DFT results

Task: estimate the DD-RSH-CAM result for the point defect Ptᵢ in α-quartz silicon(IV) oxide (P3₂21) (remark: further charges may be stable).
Answer: zero-phonon line for hole capture in charge state 0 6.18 eV, free-to-bound emission peak (radiative hole capture, initial q = 0) 4.36 eV and 300 K emission peak width (FWHM) for capture of a VBM hole by the 0 charge state 0.87 eV

Q: What does r²SCAN give for tetragonal YZn₁₂ intermetallic (I4/mmm)?
A: The ħω_p is 5.9 eV, the Fermi velocity vF (rms) is 1.08 ×10⁶ m/s, the DOS at EF summed over both spin channels is 0.17 per eV per atom, the λe-ph is 0.28, the transport EPC parameter is 0.30 and the phonon energy at 50% of the integrated transport EPC strength λtr is 12 meV.

Q: What does v2-sregTM give for beta-PbO (Pbcm)?
A: The effective mass of electrons is 0.34 m0.

Task: estimate the rigid-ion Morse (force field) result for spinel magnesium orthogermanate (at a pressure of 6 GPa).
Answer: lowest zone-center optical phonon frequency (negative if imaginary) 201.3 cm⁻¹

Q: What does r²SCAN give for PdP (P63/mmc)?
A: The bulk modulus is 156 GPa.

Task: estimate the r²SCAN + SOC result for holes in Ca3AsN (Pnma).
Answer: Seebeck coefficient α for a doping density of 1e+18/cm³ at 900 K 636 uV/K, Seebeck coefficient α for a doping density of 1e+19/cm³ at 900 K 441 uV/K, Seebeck coefficient α for a doping density of 1e+20/cm³ at 900 K 253 uV/K and Seebeck coefficient α for a doping density of 1e+21/cm³ at 900 K 101 uV/K

Task: estimate the r²SCAN result for the (101̄) surface plane of monoclinic Ba₈RhPtAu₂ intermetallic (P2/m) (terminated by 2 Ba over 2 Ba and RhPtAu₂).
Answer: workfunction 2.43 eV

Task: estimate the r²SCAN result for one aluminum and one calcium atom with their lattice sites swapped in rhombohedral Ca₁₀Al₆Ge₉ (calcium aluminum germanide) (R3̄m) (charge: 0).
Answer: antisite pair formation energy (nearby sites) 1.52 eV

Q: What does r²SCAN give for Nb2Ni3Ga (Fmmm)?
A: The formation energy from the elements is -0.30 eV atom⁻¹.

Q: What does r²SCAN give for hexagonal Sc₆NiIn₂ intermetallic (P6̄2m)?
A: The stiffness coefficient c11 is 120 GPa, the stiffness coefficient c12 is 54.5 GPa, the stiffness coefficient c13 is 48.1 GPa, the stiffness coefficient c33 is 114 GPa and the stiffness coefficient c44 is 49.6 GPa.

Q: What does r²SCAN+rVV10 with HSE06 band edges give for a film of Ti₅Al₂C₃(0001) [R3̄m] on GaN(0001)A [P6₃mc], fit 2 (remark: this method failed a lab check: a barrier's change between two metals on one substrate)?
A: The barrier height ΦBn is 1.63 eV and the barrier height ΦBp is 1.57 eV.

Task: estimate the AM05 result for trigonal Ni₂Cu intermetallic (P3̄m1) ((0001) in-plane biaxial strain of +1.5%).
Answer: theoretical Eg 0.00 eV

Q: What does r²SCAN give for orthorhombic La₅RhGa₂ intermetallic (Pbam)?
A: The volume is 29.6 Å³/atom.

Task: estimate the r²SCAN result for rhombohedral CaSc₂HfO₆ (calcium scandium hafnium oxide) (R3) (remark: signs depend on the cell's orientation).
Answer: piezoelectric charge coefficient d11 -1.9 pC/N, piezoelectric charge coefficient d14 1.1 pC/N, piezoelectric charge coefficient d15 2.8 pC/N, piezoelectric charge coefficient d22 0.4 pC/N, piezoelectric charge coefficient d31 -0.5 pC/N and piezoelectric charge coefficient d33 3.9 pC/N

Q: What does r²SCAN with HSE06 band edges give for the point defect Li_Ca in β-Ca₃Al₂N₄ (4e site, x = 0, y = 0.1, z = 0.25, in the growth limit that most favours the defect)?
A: The formation energy ΔEf with the Fermi level at the center of the bandgap is 0.43 eV.

Task: estimate the r²SCAN result for Ca2PdPt3Zn4 (P-4m2).
Answer: Pd 4d electron count per atom (filled states) 9.6, barycentre of the filled part of the Pd 4d band referenced to the Fermi energy -2.99 eV, Pt 5d electron count per atom (filled states) 9.4, barycentre of the filled part of the Pt 5d band referenced to the Fermi energy -3.16 eV, Zn 3d electron count per atom (filled states) 10 and barycentre of the filled part of the Zn 3d band referenced to the Fermi energy -7.28 eV

Q: What does HSE give for Bi vacancy in RbBiCr4O14 (P21/c)?
A: The (+3/+2) thermodynamic transition level above the valence band edge is 0.73 eV, the (+3/+2) thermodynamic transition level below the conduction band edge is 2.69 eV, the (+2/+1) thermodynamic transition level above the valence band edge is 0.98 eV, the (+2/+1) thermodynamic transition level below the conduction band edge is 2.45 eV, the (+1/-3) thermodynamic transition level above the valence band edge is 1.61 eV and the (+1/-3) thermodynamic transition level below the conduction band edge is 1.82 eV.

Q: What does r²SCAN give for Zr4O (Pm-3m)?
A: The unit cell dimension a is 4.550 angstrom, the ρ is 6.716 g cm⁻³ and the mean NN distance is 2.463 angstrom.

Q: What does r²SCAN with HSE06 band edges give for the point defect F_O in trigonal CaAs₂O₆ (P3̄1m) (defect formation energy minimized over growth conditions) (remark: further charges may be stable)?
A: The E_f(q = +1, EF = E_VBM) is -2.27 eV, the E_f(q = 0, EF = E_VBM) is 2.21 eV and the E_f(q = -1, EF = E_VBM) is 6.69 eV.

Q: What does DFT-LDA give for monoclinic Au₂CuSn₄ intermetallic (C2/m)?
A: The D(E) averaged from about 0.2 eV below to about 0.2 eV above EF is 0.345 states/eV per atom.

Task: estimate the r²SCAN+rVV10 shifted to the HSE06 gap result for triclinic C₁₅H₁₄N₄O₅ (P1̄).
Answer: static index of refraction (electronic only) 1.81, electronic contribution to the dielectric constant 3.28, 589 nm refractive index 1.89, optical anisotropy Δn in the long-wavelength limit 0.506, refractive-index anisotropy at 589 nm 0.636 and constringence 12

Q: What does HSE06 + SOC give for SrInAlTe4 (P4/nbm)?
A: The intrinsic conductivity per unit relaxation time (σ/τ) at T = 900 K is 0.0030 ×10¹⁸ per Ω m s.

Task: estimate the r²SCAN result for half-Heusler GdNiSb.
Answer: root-mean-square displacement of Gd along one axis at 298 K 0.071 angstrom, root-mean-square displacement of Ni along one axis at 298 K 0.087 angstrom and root-mean-square displacement of Sb along one axis at 298 K 0.071 angstrom

Task: estimate the r²SCAN result for tetragonal CaRhPdSn₂ intermetallic (P4/nmm).
Answer: CIE L* 83, colour parameter a* -3, CIELAB b* 13 and metric chroma C*ab 13